Simulation summary

La4NiGa (P2_1/m, no. 11); r2SCAN; La 5d partial density of states at the Fermi level per eV per La atom: 0.69; La 4f partial density of states at the Fermi level per eV per La atom: 0.078; Ni 3d partial density of states at the Fermi level per eV per Ni atom: 0.20; Ga 4s partial density of states at the Fermi level per eV per Ga atom: 0.021; Ga 4p partial density of states at the Fermi level per eV per Ga atom: 0.50
wolframite-type InVO4, vacant vanadium site, under the most favorable growth conditions for the defect; r2SCAN with HSE06 band edges (remark: further charges may be stable); charge-state -3 formation energy (EF at the VB maximum): 13.43 eV; charge-state -4 formation energy (EF at the VB maximum): 15.69 eV; charge-state -5 formation energy (EF at the VB maximum): 17.90 eV
Sr2Cu3InGa4 (P-4m2); r2SCAN; CIE L*: 83; CIELAB a*: -2; CIE 1976 b* coordinate: 14; CIELAB chroma: 14
SmIrSb (Pnma, no. 62); r2SCAN; real part of the dielectric constant at a wavelength of 633 nm: 2.6; imaginary part of the dielectric function at 633 nm: 13
Gd2Si2O7 (P-1), (001) surface, ending in O over 2 O, from the bulk band edges; HSE06; E_vac − E_CBM: 1.96 eV
CsCuIBr6 (P1, no. 1); r2SCAN+rVV10; E_form: -0.60 eV atom⁻¹
Cs4Th2(P2S6)3 (P-1, no. 2); r2SCAN+rVV10 shifted to the HSE06 gap; static index of refraction (electronic only): 2.23; high-frequency dielectric constant ε∞: 4.98; real part of the complex refractive index at 589 nm: 2.33; optical birefringence (λ → ∞): 0.152; optical anisotropy Δn (589 nm): 0.175; constringence: 16
Hf6TaSn (Pm-3); r2SCAN; Hf–Hf nearest-neighbor distance: 2.72 Å; minimum hafnium–tantalum bond distance d_min: 3.10 Å; minimum hafnium–tin bond distance d_min: 3.12 Å
TiPd3Al (Cmcm); r2SCAN; cell volume per atom: 14.8 A^3/atom
Nb3SeI4Cl3 (P3m1); r2SCAN+rVV10; E_hull: 0.0 meV per atom; cohesive energy (E_coh): 4.10 eV atom⁻¹; D_calc: 5.21 g cm⁻³; formation energy with SOC: -1.110 eV atom⁻¹
Si2(CN2)N2 (Aea2, no. 41), Mo in an interstitial position; r2SCAN with HSE06 band edges; (2+/1+) charge transition level above the VBM: 1.26 eV; (2+/1+) charge transition level below the CBM: 4.51 eV; (1+/0) charge transition level above the VBM: 2.13 eV; (1+/0) charge transition level below the CBM: 3.64 eV
Mg3AuIn (C2/m, no. 12); r2SCAN; E_form: -0.30 eV atom⁻¹
ScFeC2 (P4/nmm, no. 129); r2SCAN; maximum atomic magnetic moment μ_max: 2.14 μ_B; magnetisation μ0M: 0.00 T; unsigned degree of spin polarisation at EF: 0.00 %; E(lowest non-FM order) − E(FM): -73 meV per magnetic atom
Cmc21 Mg2PN3(100) on Pnma LaGaO3(110); r2SCAN+rVV10; work of interfacial separation: 1.72 J/m^2; minimum distance across the interface d_min: 1.95 Å; interface dipole potential: 0.13 eV
Mg2Hf4Zr (Cmmm, no. 65); r2SCAN; E_form: 0.08 eV atom⁻¹
TaCrIr2 (I4/mmm); r2SCAN; Ta 5d partial density of states at the Fermi level per eV per Ta atom: 0.52; Cr 3d partial density of states at the Fermi level per eV per Cr atom: 1.10; Ir 5d partial density of states at the Fermi level per eV per Ir atom: 0.41